Simulation summary

compound & space group & theory & volume of the unit cell (hexagonal axes) [Å³] & number of atoms in the cell \\
\hline
rhombohedral AuScSTe & R3m, no. 160 & PET-OMAD-S (machine-learned potential) & 310.7 & 12 \\